Simulation summary

According to DFT (r2SCAN), hexagonal Hf6Zr2Fe (P-62m) has a main component V_zz of the EFG tensor at Zr of -0.85 ×10²¹ V/m², an EFG asymmetry parameter η at the Zr site of 0.06, a magnitude of the Zr quadrupole coupling constant of 3.62 MHz, a highest Zr NQR frequency of 1.08 MHz, a main component V_zz of the EFG tensor at Fe of 7.03 ×10²¹ V/m² and an EFG asymmetry parameter η at the Fe site of 0.00. At the DFT (r2SCAN) level, orthorhombic Sr2NiPdGa4 (Amm2) shows a main component V_zz of the EFG tensor at Ni of -2.93 ×10²¹ V/m², an EFG asymmetry parameter η at the Ni site of 0.56, a magnitude of the Ni quadrupole coupling constant of 11.5 MHz, a highest Ni NQR frequency of 6.04 MHz, a main component V_zz of the EFG tensor at Pd of 8.11 ×10²¹ V/m² and an EFG asymmetry parameter η at the Pd site of 0.18. According to DFT (r2SCAN), rhombohedral BiMgO3 (R-3) has a main component V_zz of the EFG tensor at Mg of 1.53 ×10²¹ V/m², an EFG asymmetry parameter η at the Mg site of 0.00, a magnitude of the Mg quadrupole coupling constant of 7.38 MHz, a highest Mg NQR frequency of 2.21 MHz, a main component V_zz of the EFG tensor at O of 9.65 ×10²¹ V/m² and an EFG asymmetry parameter η at the O site of 0.25. At the DFT (r2SCAN) level, orthorhombic Sr2Ca2Cu3GaO9 (Ima2) shows a main component V_zz of the EFG tensor at Sr of -4.08 ×10²¹ V/m², an EFG asymmetry parameter η at the Sr site of 0.47, a magnitude of the Sr quadrupole coupling constant of 30.1 MHz, a highest Sr NQR frequency of 4.92 MHz, a main component V_zz of the EFG tensor at Ca of -1.71 ×10²¹ V/m² and an EFG asymmetry parameter η at the Ca site of 0.10.